Computed values

[r2SCAN] CaMgPd (space group Pnma, no. 62): energy above hull = 0.0 meV/atom, cohesive energy = 3.23 eV/atom, states at Fermi level = 0.40 per eV per atom, unenhanced Sommerfeld coefficient = 2.82 mJ/(mol K²), density = 4.23 g/cm³
[r2SCAN] Ce2N6VW (space group P21/c, no. 14): energy above hull = 26 meV/atom, cohesive energy = 6.19 eV/atom, states at Fermi level = 0.34 per eV per atom, unenhanced Sommerfeld coefficient = 7.9 mJ/(mol K²), density = 8.54 g/cm³, formation energy with spin-orbit coupling = -1.259 eV/atom
[r2SCAN] Sc2W2C3 (space group C2/m): energy above hull = 57 meV/atom, cohesive energy = 7.14 eV/atom, states at Fermi level = 0.28 per eV per atom, unenhanced Sommerfeld coefficient = 4.62 mJ/(mol K²), density = 8.99 g/cm³, formation energy with spin-orbit coupling = -0.438 eV/atom
[r2SCAN] Ca2CoGe4Ni3 (space group P-4m2, no. 115): energy above hull = 29 meV/atom, cohesive energy = 4.33 eV/atom, states at Fermi level = 0.44 per eV per atom, unenhanced Sommerfeld coefficient = 10.3 mJ/(mol K²), density = 6.25 g/cm³
[r2SCAN] Fe2Ga2IrRhTi2 (space group P-4m2, no. 115): energy above hull = 50 meV/atom, cohesive energy = 5.22 eV/atom, states at Fermi level = 0.03 per eV per atom, unenhanced Sommerfeld coefficient = 0.48 mJ/(mol K²), density = 10.14 g/cm³, formation energy with spin-orbit coupling = -0.594 eV/atom
[r2SCAN+rVV10] AsBi3Te2 (space group C2/c, no. 15): energy above hull = 121 meV/atom, cohesive energy = 2.67 eV/atom, states at Fermi level = 0.47 per eV per atom, unenhanced Sommerfeld coefficient = 6.66 mJ/(mol K²), density = 8.60 g/cm³, formation energy with spin-orbit coupling = -0.038 eV/atom
[r2SCAN] InMn2Pd4Sn (space group R-3m, no. 166): energy above hull = 0.0 meV/atom, cohesive energy = 4.11 eV/atom, states at Fermi level = 0.37 per eV per atom, unenhanced Sommerfeld coefficient = 6.96 mJ/(mol K²), density = 9.82 g/cm³, formation energy with spin-orbit coupling = -0.545 eV/atom
[r2SCAN+rVV10] Pu2Se3Th (space group C2/m, no. 12): energy above hull = 10 meV/atom, cohesive energy = 5.50 eV/atom, states at Fermi level = 0.62 per eV per atom, unenhanced Sommerfeld coefficient = 8.76 mJ/(mol K²), density = 10.46 g/cm³, formation energy with spin-orbit coupling = -1.811 eV/atom
[r2SCAN] Fe10HfLa (space group Pmmm, no. 47): energy above hull = 135 meV/atom, cohesive energy = 4.68 eV/atom, states at Fermi level = 0.65 per eV per atom, unenhanced Sommerfeld coefficient = 18.4 mJ/(mol K²), density = 8.27 g/cm³, formation energy with spin-orbit coupling = 0.067 eV/atom
[r2SCAN] In2LaNi9 (space group P4/mbm, no. 127): energy above hull = 0.0 meV/atom, cohesive energy = 4.41 eV/atom, states at Fermi level = 0.78 per eV per atom, unenhanced Sommerfeld coefficient = 22.1 mJ/(mol K²), density = 8.99 g/cm³
[r2SCAN] AlLa2Zn2 (space group Cmmm, no. 65): energy above hull = 47 meV/atom, cohesive energy = 3.26 eV/atom, states at Fermi level = 0.94 per eV per atom, unenhanced Sommerfeld coefficient = 11.05 mJ/(mol K²), density = 5.92 g/cm³
[r2SCAN] Ga3Pt2Y (space group P6/mmm, no. 191): energy above hull = 84 meV/atom, cohesive energy = 4.86 eV/atom, states at Fermi level = 0.33 per eV per atom, unenhanced Sommerfeld coefficient = 4.62 mJ/(mol K²), density = 10.93 g/cm³, formation energy with spin-orbit coupling = -0.840 eV/atom
[r2SCAN] AuCu3-type Sn3U: energy above hull = 0.0 meV/atom, cohesive energy = 4.06 eV/atom, states at Fermi level = 0.75 per eV per atom, unenhanced Sommerfeld coefficient = 7.04 mJ/(mol K²), density = 9.67 g/cm³, formation energy with spin-orbit coupling = -0.247 eV/atom; vs experiment: Sommerfeld coefficient = 171.2 mJ/(mol K²) (low-temperature calorimetry), density = 10 g/cm³ (X-ray diffraction), formation enthalpy = -96.6 kJ/mol (298 K)
[r2SCAN] Cu4Mg3P4 (space group Immm, no. 71): energy above hull = 91 meV/atom, cohesive energy = 3.47 eV/atom, states at Fermi level = 0.21 per eV per atom, unenhanced Sommerfeld coefficient = 5.4 mJ/(mol K²), density = 4.68 g/cm³
[r2SCAN] Bi2PTi6 (space group P-62m, no. 189): energy above hull = 0.0 meV/atom, cohesive energy = 4.56 eV/atom, states at Fermi level = 0.91 per eV per atom, unenhanced Sommerfeld coefficient = 19.35 mJ/(mol K²), density = 7.46 g/cm³, formation energy with spin-orbit coupling = -0.534 eV/atom
[r2SCAN] MoNi2Pd (space group Pmmm): energy above hull = 89 meV/atom, cohesive energy = 4.73 eV/atom, states at Fermi level = 0.84 per eV per atom, unenhanced Sommerfeld coefficient = 7.92 mJ/(mol K²), density = 10.39 g/cm³
[r2SCAN] Ba2MgPd3Sn4 (space group P-4m2, no. 115): energy above hull = 60 meV/atom, cohesive energy = 3.80 eV/atom, states at Fermi level = 0.50 per eV per atom, unenhanced Sommerfeld coefficient = 11.8 mJ/(mol K²), density = 7.15 g/cm³, formation energy with spin-orbit coupling = -0.680 eV/atom
[r2SCAN] Ca5Si7 (space group P-62m, no. 189): energy above hull = 27 meV/atom, cohesive energy = 4.09 eV/atom, states at Fermi level = 0.25 per eV per atom, unenhanced Sommerfeld coefficient = 7.0 mJ/(mol K²), density = 2.45 g/cm³
[r2SCAN] AgAl4Ca (space group Cmcm, no. 63): energy above hull = 68 meV/atom, cohesive energy = 3.41 eV/atom, states at Fermi level = 0.22 per eV per atom, unenhanced Sommerfeld coefficient = 3.12 mJ/(mol K²), density = 3.66 g/cm³
[r2SCAN] Pd5Pt5Cu2 (space group C2/m): energy above hull = 22 meV/atom, cohesive energy = 4.79 eV/atom, states at Fermi level = 1.27 per eV per atom, unenhanced Sommerfeld coefficient = 36.0 mJ/(mol K²), density = 15.56 g/cm³, formation energy with spin-orbit coupling = -0.072 eV/atom
[r2SCAN] Mg6CuZn (space group I4/mmm): energy above hull = 56 meV/atom, cohesive energy = 1.98 eV/atom, states at Fermi level = 0.36 per eV per atom, unenhanced Sommerfeld coefficient = 6.80 mJ/(mol K²), density = 2.94 g/cm³
[r2SCAN] CoFe2V2 (space group Cmc21, no. 36): energy above hull = 220 meV/atom, cohesive energy = 4.62 eV/atom, states at Fermi level = 0.81 per eV per atom, unenhanced Sommerfeld coefficient = 9.50 mJ/(mol K²), density = 7.51 g/cm³
[r2SCAN] Pd5Pt4V2 (space group P2/m, no. 10): energy above hull = 79 meV/atom, cohesive energy = 5.05 eV/atom, states at Fermi level = 0.86 per eV per atom, unenhanced Sommerfeld coefficient = 22.2 mJ/(mol K²), density = 14.19 g/cm³, formation energy with spin-orbit coupling = -0.261 eV/atom
[r2SCAN+rVV10] Y5SbSe5 (space group C2/m): energy above hull = 26 meV/atom, cohesive energy = 5.46 eV/atom, states at Fermi level = 0.30 per eV per atom, unenhanced Sommerfeld coefficient = 7.7 mJ/(mol K²), density = 5.42 g/cm³, formation energy with spin-orbit coupling = -2.005 eV/atom